Simulation summary

PET-MAD-S 1.6 (machine-learned potential) gives ZnRu3V2 (#123) a volume of 13.5 Å³/atom.

r2SCAN with the RPA's correction predicts that a neutral Pt monovacancy in Pt3Li (#221) has a V_Pt formation energy (RPA-corrected) of 1.85 eV.

DFT (PBEsol) predicts that CrZnF6 (#148) has a heat of formation of -2.39 eV atom⁻¹.

DFT (r2SCAN) predicts that IrYH5 (#71) has a real part of the dielectric function at 633 nm of 3.8 and an absorptive part ε2 of the complex permittivity for 633 nm light of 1.5.

r2SCAN+D3(BJ) gives SrN3F (#11) a static dielectric constant κ of 7.0.

DFT (r2SCAN) gives BaTiIrGa (F-43m) a min. optical phonon freq. at Γ (imag. as negative) of 92.05 cm⁻¹.

r2SCAN+U predicts that CrTaO4 (I41md) (at 600 K) has a frequency below which phonons contribute 50% of κL of 74 cm⁻¹ and a frequency below which phonons contribute 90% of κL of 246 cm⁻¹.

DFT (r2SCAN) gives Zn4PdY (#160) a ρ_calc of 7.629 g/cm^3, an average nearest-neighbor distance ⟨dNN⟩ of 2.721 Å, a lattice parameter a of 5.157 Å, a lattice parameter c of 12.96 Å and a mean radius of the first coordination shell around the zinc site of 2.823 Å.

DFT (r2SCAN) predicts that Pt4YSr (#216) has an elastic modulus c11 of 215 GPa, an elastic modulus c12 of 123 GPa and an elastic modulus c44 of 69.6 GPa.

MS2, Reuss's bound, as under hydrostatic pressure gives monoclinic ZrO2 (P21/c) a bulk modulus B of 163 GPa. In the lab, it shows a bulk modulus of 210 GPa (ZrO2 type, 7-coordinated).

r2SCAN, harmonic predicts that alpha-Dy2Si2O7 has a maximum phonon energy ħω_max (r²SCAN) of 1085 cm⁻¹, a lowest wavenumber of the cell-doubling phonons calculated with r2SCAN (negative if imaginary) of 16 cm⁻¹ and an upper-to-lower edge frequency ratio of the lowest phonon band gap (r2SCAN, 1 if no gap) of 1.12.

r2SCAN+rVV10 shifted to the HSE06 gap gives LaCsPo2 (#166) a n∞ of 2.54, a high-frequency dielectric constant of 6.46, a 589 nm refractive index of 2.93, a Δn(λ → ∞) of 0.138, a birefringence at 589 nm of 0.283 and a lowest photon energy with direct absorption coefficient α_dir ≥ 1 μm⁻¹ of 2.50 eV.

DFT (r2SCAN) predicts that Bi2Pt4Ti3Sb2 (#121) (T/K = 600) has a median MFP of heat-carrying phonons of 69 nm, a median heat-carrier speed of 1.9 km s⁻¹ and a median lifetime of heat-carrying phonons of 31 ps.

DFT (r2SCAN) gives Ce3PbNa4S8 (#166) a spin polarization of the current of 99 %.

r2SCAN with HSE06's shift predicts that a-Ta0.76Al0.24O2.26 (remark: a learned potential made the glass) has a calculated Eg (Tauc) of 4.75 eV and a n (λ = 633 nm) of 2.007.

r2SCAN + spin-orbit coupling gives n-type carriers in V2CaSr2O8 (#166) a Seebeck coefficient at 600 K and a carrier concentration of 1e+18 cm⁻³ of -766 μV/K, a Seebeck coefficient at 600 K and a carrier concentration of 1e+19 cm⁻³ of -568 μV/K, a Seebeck coefficient at 600 K and a carrier concentration of 1e+20 cm⁻³ of -370 μV/K and a Seebeck coefficient at 600 K and a carrier concentration of 1e+21 cm⁻³ of -175 μV/K.